{"formula": "ZnSe", "case": "Cl migration by the interstitial mechanism, zinc-blende, charge -1", "xc": "RPA+ on r2SCAN's orbitals", "remark": "this method missed its lab check", "migration barrier (in all three dimensions) [eV]": 0.87}
{"formula": "3C-SiC", "case": "bromine hopping between interstitial positions, 1+ charge state", "xc": "CCSD(T) embedded in RPA+", "remark": "r2SCAN's barrier changed by -0.31 eV from the smaller supercell to the larger, so it may not be converged in the cell's size; In r2SCAN a form with the displaced host atom further from the guest, or the host further rearranged, lies up to 0.4 eV below the lowest compact form; The region's orbitals weren't clearly set apart from the rest in both structures, so the two regions may not be alike; this method missed its lab check", "migration barrier (in all three dimensions) [eV]": 1.51}
{"formula": "Si3N4", "case": "Ca migration by the interstitial mechanism, β-phase, charge +2", "xc": "DFT-HSE06", "remark": "this method missed its lab check", "migration barrier (along [0 0 1]) [eV]": 0.15}
{"formula": "Mo", "sg": "Im-3m", "case": "Ni migration by the vacancy mechanism, bcc, on Mo's site, paired with a vacancy of Mo", "xc": "DFT-r2SCAN", "migration barrier (in all three dimensions) [eV]": 1.32, "top of the highest hop in which the guest moves [eV]": 0.79, "activation energy of diffusion [eV]": 4.15, "vacancy formation energy [eV]": 3.07, "solute-vacancy binding energy (positive if they attract) [eV]": 0.23}
{"formula": "ordered zinc-blende InGaAs2", "case": "tin hopping between interstitial positions, 2+ charge state", "xc": "RPA+ on r2SCAN's orbitals", "remark": "In r2SCAN a form with the displaced host atom further from the guest, or the host further rearranged, lies up to 0.1 eV below the lowest compact form", "migration barrier (within the (0 0 1) plane) [eV]": 0.84}
{"formula": "ordered ferroelectric HfZrO4", "case": "chromium hopping between interstitial positions, neutral charge state, unpaired electrons: 2", "xc": "DFT-r2SCAN", "remark": "If the spin changes on the way, to 4 unpaired electrons, the barrier in r2SCAN could be as low as 1.94 eV; If the spin changes on the way, to 4 unpaired electrons, the barrier in HSE06 could be as low as 1.79 eV", "migration barrier (along [1 0 0]) [eV]": 2.47, "upper bound on the migration barrier (within the (0 1 0) plane) [eV]": 2.57, "upper bound on the migration barrier (in all three dimensions) [eV]": 3.56}
{"formula": "AlAs", "case": "hafnium hopping between interstitial positions, 1+ charge state, unpaired electrons: 3", "xc": "RPA+ on HSE06's orbitals", "remark": "If the spin changes on the way, to 1 unpaired electrons, the barrier in r2SCAN could be as low as 1.39 eV", "migration barrier (in all three dimensions) [eV]": 2.16}
{"formula": "SnO2", "sg": "P42/mnm", "case": "In migration by the vacancy mechanism, rutile, on Sn's site, paired with a vacancy of Sn, charge -5", "xc": "DFT-r2SCAN", "remark": "r2SCAN's barrier changed by -0.46 eV from the smaller supercell to the larger, so it may not be converged in the cell's size; The guest and the vacancy have formal charges of one sign, so they may repel, and be kept together only by the definition", "migration barrier (in all three dimensions) [eV]": 2.21, "top of the highest hop in which the guest moves [eV]": 2.00}
{"formula": "ordered crystalline InGaZnO4", "case": "vanadium hopping between interstitial positions, 4+ charge state, unpaired electrons: 1", "xc": "DFT-r2SCAN", "remark": "In r2SCAN a form with the displaced host atom further from the guest, or the host further rearranged, lies up to 0.4 eV below the lowest compact form", "migration barrier (along [0 1 0]) [eV]": 1.29}